Simulation summary

Calculations on SrLa4In5 (P4/mmm, no. 123) with r²SCAN yield a D(EF) of 0.49 per eV per atom.
With r²SCAN, we obtain for Hf3C2N (Immm, no. 71) (remark: metallic, and in good metals electrons carry most of the heat) an electron thermal conductivity ke at 300 K (WF law) of 65 W/m-K, a Pugh's ratio B/G of 1.25, a longitudinal speed of sound of 6.41 km/s, a transverse wave speed cT of 3.99 km/s, an average speed of sound of 4.39 km/s, a Debye temperature θD of 568 K and a minimal lattice thermal conductivity (k_min) of 1.5 W/m-K.